First-principles data

Crystal; Symmetry; Case; Functional; Surface energy [J/m2]
Sr2Pt2Ge; Fdd2; (100) facet, top layer a half layer of Ge, then Sr; DFT (r2SCAN); 0.9